Q: What does r2SCAN give for BaPd2Ge2 (P4/nmm)?
A: The resistivity–mean free path product along the worst axis is 50.8 ×10⁻¹⁶ Ω m².

Q: What does r2SCAN give for Y4MgZn2Al (R-3m)?
A: The resistivity–mean free path product along the worst axis is 17.3 ×10⁻¹⁶ Ω m².

Task: estimate the r2SCAN result for Y3GeS2 (Immm).
Answer: resistivity–mean free path product along the worst axis 25.7 ×10⁻¹⁶ Ω m²

Task: estimate the r2SCAN result for Au3Sn2Ge2 (C2/m).
Answer: resistivity–mean free path product along the worst axis 18.0 ×10⁻¹⁶ Ω m²

Task: estimate the r2SCAN result for orthorhombic Ru₄La₃P₄ (No. 71).
Answer: resistivity–mean free path product along the worst axis 38.5 ×10⁻¹⁶ Ω m²

Task: estimate the r2SCAN result for hexagonal Ga₃Ni₂Y (No. 191).
Answer: resistivity–mean free path product along the worst axis 18.4 ×10⁻¹⁶ Ω m²

Q: What does r2SCAN give for orthorhombic In₂SrBa₈ (No. 44)?
A: The resistivity–mean free path product along the worst axis is 171 ×10⁻¹⁶ Ω m² and the spin polarisation of the current is 82 %.

Task: estimate the r2SCAN result for tetragonal Zn₄IrSc₅ (No. 123).
Answer: resistivity–mean free path product along the worst axis 13.8 ×10⁻¹⁶ Ω m²

Task: estimate the r2SCAN result for Zr3Ga7 (C2/m).
Answer: resistivity–mean free path product along the worst axis 18.9 ×10⁻¹⁶ Ω m²

Q: What does r²SCAN+U give for TlCr2SnO8 (C2/m)?
A: The resistivity–mean free path product along the worst axis is 186 ×10⁻¹⁶ Ω m² and the spin polarisation of the current is 100 %.

Q: What does r2SCAN give for YMnSi2 (Pnma)?
A: The resistivity–mean free path product along the worst axis is 32.4 ×10⁻¹⁶ Ω m².

Q: What does r2SCAN give for monoclinic Cu₂La₃Si₄ (No. 12)?
A: The resistivity–mean free path product along the worst axis is 43.5 ×10⁻¹⁶ Ω m².

Task: estimate the r2SCAN result for tetragonal In₄YSr₃ (No. 123).
Answer: resistivity–mean free path product along the worst axis 23.5 ×10⁻¹⁶ Ω m²

Q: What does r2SCAN give for tetragonal AlAg₂Pd₂ (No. 139)?
A: The resistivity–mean free path product along the worst axis is 13.9 ×10⁻¹⁶ Ω m².

Task: estimate the r2SCAN result for tetragonal Rh₄CaSr₂Sb₃ (No. 115).
Answer: resistivity–mean free path product along the worst axis 27.6 ×10⁻¹⁶ Ω m²

Task: estimate the r2SCAN result for orthorhombic Au₅AgPd₆ (No. 65).
Answer: resistivity–mean free path product along the worst axis 11.8 ×10⁻¹⁶ Ω m²

Q: What does r2SCAN give for BaPd2In2Ga (P4/mmm)?
A: The resistivity–mean free path product along the worst axis is 51.5 ×10⁻¹⁶ Ω m².

Q: What does r2SCAN give for hexagonal Ni₃Mn₂Si (No. 194)?
A: The resistivity–mean free path product along the worst axis is 20.0 ×10⁻¹⁶ Ω m².

Q: What does r2SCAN give for La2Cu3GaAl4 (P-4m2)?
A: The resistivity–mean free path product along the worst axis is 24.2 ×10⁻¹⁶ Ω m².

Task: estimate the r2SCAN result for tetragonal SnPt₂MgSr (No. 119).
Answer: resistivity–mean free path product along the worst axis 18.7 ×10⁻¹⁶ Ω m²

Task: estimate the r2SCAN result for Ba2SrAu2 (P4/mbm).
Answer: resistivity–mean free path product along the worst axis 33.9 ×10⁻¹⁶ Ω m²

Q: What does r2SCAN give for tetragonal Fe₄NbTi₃ (No. 123)?
A: The resistivity–mean free path product along the worst axis is 10.5 ×10⁻¹⁶ Ω m² and the spin polarisation of the current is 34 %.

Task: estimate the r2SCAN result for orthorhombic GaNiYb (No. 62).
Answer: resistivity–mean free path product along the worst axis 21.8 ×10⁻¹⁶ Ω m²

Q: What does r2SCAN give for TaFeRuIr (Pmmm)?
A: The resistivity–mean free path product along the worst axis is 13.9 ×10⁻¹⁶ Ω m².